DFT results

## AuGa (space group P213, cubic), in the PdGa lattice
DFT-PBEsol results
calculated VBM–CBM gap: 0.00 eV
experiment: unstrained AuGa (B31): band gap 0 eV (a metal, no gap)

## In2SbBi (space group P4mm, tetragonal), uniaxially strained by +2.25% along [100], zero transverse strain
DFT (LDA) results
calculated VBM–CBM gap: 0.00 eV

## SmMoO4Cl (space group C2/m, monoclinic)
DFT-HSE06 results
remark: 4f levels left out
calculated VBM–CBM gap: 4.05 eV

## Mg2NbN3 (space group C2/c)
DFT-HSE06 results
calculated VBM–CBM gap: 1.29 eV

## B2NP (space group I-42d, tetragonal), under biaxial strain of +0.5% in the (110) plane
DFT-PBEsol results
calculated VBM–CBM gap: 2.21 eV

## Cs2TaI7 (space group Fm-3m, cubic)
DFT-HSE06 results
calculated VBM–CBM gap: 0.75 eV

## WMoSeS3 (space group P3m1), start: r²SCAN
GW (G0W0@r2SCAN) results
calculated VBM–CBM gap: 1.68 eV

## ordered ZnS0.5Se0.5 (space group P-4m2, tetragonal), ε_biax = +4.5% in the (001) plane, all other strains zero
PBE+D3(BJ) results
calculated VBM–CBM gap: 1.25 eV

## MgCdSi2As4 (space group I-4, tetragonal)
r2SCAN+rVV10 results
calculated VBM–CBM gap: 1.53 eV

## HfFeSe (space group F-43m, cubic), (110) facet, 8.1 Å thin film
DFT-PBEsol results
remark: doubtful
calculated VBM–CBM gap: 0.00 eV

## Ag3Cu3Sn2 (space group Pm, monoclinic)
LAK results
calculated VBM–CBM gap: 0.00 eV

## Mn2Fe2PtNi5 (space group P4mm), +1% uniaxial strain along [001], other dimensions held
DFT-PBEsol results
calculated VBM–CBM gap: 0.00 eV

## hexagonal Na3P (space group P63/mmc)
DFT-HSE06 results
calculated VBM–CBM gap: 1.10 eV

## Tl2ZnSe4 (space group I-4, tetragonal)
DFT-HSE06 results
calculated VBM–CBM gap: 1.02 eV

## B20 rhenium monosilicide
DFT (LDA) results
calculated VBM–CBM gap: 0.00 eV
experiment: band gap 0 eV (FeSi type, a metal, no gap)

## KFeF3 (space group Ibam)
r2SCAN+U results
calculated VBM–CBM gap: 3.30 eV